DFT results

[r2SCAN with spin–orbit coupling] antiperovskite copper palladium nitride (remark: The undoped crystal's own electrons and holes change the coefficient by 10 μV/K or more up to 10²⁰ per cm³ at 300 K, up to 10²¹ at 600 K and up to 10²¹ at 900 K, and the second set's often at heavier doping and lower temperature too. Those values, of which some even have their sign reversed, hang on the overlap, and on giving electrons and holes the same relaxation time. r2SCAN can close a real gap. HSE06 gives these bands no gap): undoped Seebeck coefficient at 300 K = 23 uV/K, undoped Seebeck coefficient at 600 K = 2 uV/K, undoped Seebeck coefficient at 900 K = -20 uV/K
[r2SCAN with spin–orbit coupling] 2H-tungsten disulfide (remark: The undoped crystal's own electrons and holes change the coefficient by 10 μV/K or more up to 10¹⁸ per cm³ at 900 K, and the second set's often at heavier doping and lower temperature too. Those values hang on the gap, and on giving electrons and holes the same relaxation time. r2SCAN usually makes a gap too narrow. HSE06 gives these bands a gap of 1.60 eV): Seebeck tensor component Saa at 900 K without doping = -113 uV/K
[HSE06 with spin–orbit coupling] CdZn3O4 [P3m1]: Seebeck tensor component Saa at 900 K without doping = -714 uV/K, undoped c-axis Seebeck coefficient at 900 K = -958 uV/K
[r2SCAN with spin–orbit coupling] hexagonal Zn4InGaO7 [P6_3/mmc]: Seebeck tensor component Saa at 900 K without doping = -649 uV/K
[r2SCAN with spin–orbit coupling] trigonal SrCu2GeS4 [P3_221]: undoped Seebeck coefficient at 900 K = -429 uV/K
[r2SCAN with spin–orbit coupling] tetragonal SrSnTa2O7 [I-4m2] (remark: The undoped crystal's own electrons and holes change the coefficient by 10 μV/K or more up to 10¹⁸ per cm³ at 600 K and up to 10¹⁹ at 900 K, and the second set's often at heavier doping and lower temperature too. Those values, of which some even have their sign reversed, hang on the gap, and on giving electrons and holes the same relaxation time. r2SCAN usually makes a gap too narrow. HSE06 gives these bands a gap of 1.33 eV): undoped Seebeck coefficient at 600 K = -305 uV/K, undoped Seebeck coefficient at 900 K = -228 uV/K
[HSE06 with spin–orbit coupling] tetragonal ThGa2 [I4_1/amd]: undoped Seebeck coefficient at 300 K = 0 uV/K, undoped Seebeck coefficient at 600 K = -4 uV/K, undoped Seebeck coefficient at 900 K = 3 uV/K
[HSE06 with spin–orbit coupling] alpha-arsenic telluride [C2/m]: S (undoped, highest-σ direction, 300 K) = -457 uV/K, S (undoped, highest-σ direction, 600 K) = -262 uV/K, S (undoped, highest-σ direction, 900 K) = -192 uV/K, S (undoped, second-best conducting axis, 300 K) = 190 uV/K, S (undoped, second-best conducting axis, 600 K) = 44 uV/K, S (undoped, second-best conducting axis, 900 K) = -68 uV/K